DFT results

With r²SCAN, we obtain for the 121Sb Mössbauer parameters of FeSb2 (I4/mcm, tetragonal) an isomer shift against InSb (Sb) of -2.35 mm/s, a quadrupole coupling (Sb) of 3.88 mm/s, a field gradient Vzz (Sb) of -8.84 ×10²¹ V/m² and a field gradient's asymmetry (Sb) of 0.15.
With r²SCAN, we obtain for the 121Sb Mössbauer parameters of delta-Ni3Sb an isomer shift against InSb (Sb) of 3.65 mm/s, a quadrupole coupling (Sb) of 0.54 mm/s, a field gradient Vzz (Sb) of -1.23 ×10²¹ V/m² and a field gradient's asymmetry (Sb) of 0.81.